Computed values

La<sub>2</sub>AgAl<sub>7</sub> in P-4m2
functional: BEEF-vdW
N(E) within ~0.4 eV of E<sub>F</sub>: 0.402 states/eV per atom

Ti<sub>6</sub>Pt<sub>7</sub>Al<sub>16</sub> in Fm-3m
functional: SCAN
N(E) within ~0.4 eV of E<sub>F</sub>: 0.298 states/eV per atom

Co<sub>4</sub>Cu<sub>7</sub>Al in Cm, neutral cobalt vacancy defect (VCo) (next to 1 Al, 2 Co and 9 Cu), 36-atom cell
functional: r2SCAN
N(E) within ~0.4 eV of E<sub>F</sub>: 0.592 states/eV per atom
degree of spin polarisation around E<sub>F</sub>: -48.32 %
total magnetization of the cell: 17.28 μ_B
highest spin magnetic moment among all atomic sites: 1.747 μ_B

ZrTi<sub>3</sub>Mn<sub>2</sub> in P4/mmm
functional: HSE06
N(E) within ~0.4 eV of E<sub>F</sub>: 0.597 states/eV per atom
G<sub>H</sub>: 66.13 GPa
Young's modulus E in the Hill approximation: 171.8 GPa
C<sub>11</sub>: 301.9 GPa
C<sub>12</sub>: 79.73 GPa
C<sub>13</sub>: 82.02 GPa

LiCa<sub>2</sub>RuO<sub>6</sub> in P2<sub>1</sub>/c
functional: MGGAC
N(E) within ~0.4 eV of E<sub>F</sub>: 0.316 states/eV per atom
degree of spin polarisation around E<sub>F</sub>: 89.71 %
highest spin magnetic moment among all atomic sites: 0.861 μ_B

Tl2YBiS4 in Imma
functional: HSE06
N(E) within ~0.4 eV of E<sub>F</sub>: 0.203 states/eV per atom

Ag3Tl3Te4Se2 in C2/m
functional: r2SCAN+SOC
N(E) within ~0.4 eV of E<sub>F</sub>: 0.559 states/eV per atom

Mg<sub>3</sub>Sc<sub>4</sub>Hf in P4/mmm, neutral scandium vacancy defect (VSc) (next to 4 Hf, 4 Mg and 4 Sc), 32-atom cell
functional: r2SCAN+D3(BJ)-ATM
N(E) within ~0.4 eV of E<sub>F</sub>: 0.999 states/eV per atom